DFT results

r²SCAN+rVV10 run on Ba2LuInSe5 (Cmc21) finished: avg. Bader charge (Ba) = 1.46 e, avg. Bader charge (Lu) = 1.91 e, avg. Bader charge (In) = 1.10 e, avg. Bader charge (Se) = -1.19 e
r2SCAN run on BiSc4Te2Se (P2/m) finished: avg. Bader charge (Bi) = -1.63 e, avg. Bader charge (Sc) = 1.54 e, avg. Bader charge (Te) = -1.42 e, avg. Bader charge (Se) = -1.69 e
r2SCAN run on CaMg2O7Ti2 (Cmc21) finished: avg. Bader charge (Ca) = 1.59 e, avg. Bader charge (Mg) = 1.76 e, avg. Bader charge (Ti) = 2.33 e, avg. Bader charge (O) = -1.39 e
r²SCAN+rVV10 run on Mn4SnTe8 (R-3m) finished: avg. Bader charge (Mn) = 0.91 e, avg. Bader charge (Sn) = 0.76 e, avg. Bader charge (Te) = -0.55 e
r²SCAN+rVV10 run on Cs4H8K3Rb (R-3m) finished: avg. Bader charge (Cs) = 0.75 e, avg. Bader charge (Rb) = 0.77 e, avg. Bader charge (K) = 0.79 e, avg. Bader charge (H) = -0.77 e
r²SCAN+rVV10 run on C12H8N2O6U (Cc) finished: avg. Bader charge (N) = -1.34 e, avg. Bader charge (H) = 0.11 e, avg. Bader charge (U) = 3.07 e, avg. Bader charge (C) = 0.46 e, avg. Bader charge (O) = -1.13 e
r²SCAN+rVV10 run on Bi2Pd2Sr (P4/nmm) finished: avg. Bader charge (Sr) = 1.44 e, avg. Bader charge (Pd) = -0.67 e, avg. Bader charge (Bi) = -0.05 e
r2SCAN run on RhSn8Sr2 (P4/mmm) finished: avg. Bader charge (Sr) = 1.29 e, avg. Bader charge (Rh) = -0.85 e, avg. Bader charge (Sn) = -0.22 e
r2SCAN run on Al9Pd3Y (R32) finished: avg. Bader charge (Y) = 1.55 e, avg. Bader charge (Al) = 1.15 e
r2SCAN run on Fe6NRh3 (R-3m) finished: avg. Bader charge (Fe) = 0.56 e, avg. Bader charge (Rh) = -0.63 e, avg. Bader charge (N) = -1.47 e
r2SCAN run on Al3CuZr2 (P63/mmc) finished: avg. Bader charge (Zr) = 1.02 e, avg. Bader charge (Cu) = -1.62 e, avg. Bader charge (Al) = -0.14 e
r2SCAN run on IrScZr2 (Immm) finished: avg. Bader charge (Sc) = 1.47 e, avg. Bader charge (Zr) = 0.57 e, avg. Bader charge (Ir) = -2.61 e
r²SCAN+rVV10 run on InSeSi (R-3m) finished: avg. Bader charge (In) = 0.85 e, avg. Bader charge (Si) = -0.08 e, avg. Bader charge (Se) = -0.76 e
r2SCAN run on IrO4Pt (Cmmm) finished: avg. Bader charge (Pt) = 1.71 e, avg. Bader charge (Ir) = 1.89 e, avg. Bader charge (O) = -0.90 e
r²SCAN+U run on CrO12P3Ti (P1) finished: avg. Bader charge (Cr) = 2.31 e, avg. Bader charge (Ti) = 2.53 e, avg. Bader charge (P) = 3.91 e, avg. Bader charge (O) = -1.38 e
r2SCAN run on PdSn (Pnma) finished: avg. Bader charge (Pd) = -0.59 e, avg. Bader charge (Sn) = 0.59 e